crystal, symmetry, system, functional, remark, result
monoclinic MoSb2Se, P21/c, "inner-shell 3d electrons of Mo atoms, reference: molybdenum, in space group 229", r2SCAN, -, binding energy with respect to EF 228.01 eV; binding energy shift ΔEB 0.11 eV; initial-state component of the XPS chemical shift 0.29 eV; BE shift due to core-hole screening -0.18 eV
Pm-3m NiAl(111) on a Pnma PdGe(011) substrate, -, -, r2SCAN+rVV10, -, work of separation W_sep 2.95 J/m2; d_min (film–substrate) 2.31 angstrom; contact potential -0.24 eV
triclinic B2BaSe6Si, P1, -, PET-MAD-S 1.6 (machine-learned potential), -, isotropic shear modulus μ (Hill approximation) 24.32 GPa; E_VRH 60.36 GPa; ν (Hill average) 0.241; longitudinal sound speed in the polycrystalline material 3.846 km s⁻¹; transverse sound velocity vt of the polycrystalline aggregate 2.246 km s⁻¹; Debye temperature (elastic) 261.7 K
I4/mmm In(101) on a Fd-3m Ge(100) substrate, -, -, r2SCAN+rVV10, -, d_min (film–substrate) 2.73 angstrom; interface dipole Δ -0.41 eV
tetragonal AgInTe4Zn2, I-42m, "neutral indium vacancy (VIn), In-rich conditions", r2SCAN+rVV10, -, unrelaxed formation energy E_f 3.57 eV; variation of the total magnetic moment 1.2 μ_B
orthorhombic Ga2N4Sr3, Pnna, "gap: HSE06, wavelength: 589, thickness: 500", r2SCAN, -, computed Kane energy at the minimum direct band gap 0.09 eV
Sc6Te2Se, C2/m, "neutral Sc vacancy (next to 2 Se), 27-atom cell", r2SCAN+SOC, -, electronic density of states near the Fermi level (within about 0.4 eV) 0.789 states/eV per atom
Ca2Nb2O7, P21, "(001) surface, ending in CaO over O", r2SCAN, -, isotropic part of the surface stress tensor (positive for tension) -0.1 N/m
tetragonal Au3MgZr2, P4/mmm, -, r2SCAN+D3(BJ), doubtful: it includes the strain energy of another functional's geometry, E_form -0.58 eV per atom
GdGa2Sb, P4/mmm, -, r2SCAN, -, net magnetization 1.76 μ_B/atom
tetragonal Li8N2Te, I41md, nitrogen vacancy (VN), r2SCAN with HSE06 band edges, -, charge-state transition level (2+/3+) referenced to the VBM 0.14 eV; charge-state transition level (2+/3+) under the CBM 3.24 eV; charge-state transition level (+/2+) referenced to the VBM 0.98 eV; charge-state transition level (+/2+) under the CBM 2.41 eV; charge-state transition level (0/+) referenced to the VBM 2.91 eV; charge-state transition level (0/+) under the CBM 0.48 eV
monoclinic CaGe2S3SrTe, Pm, -, PET-OMat-S (machine-learned potential), -, volume 26.8 A^3/atom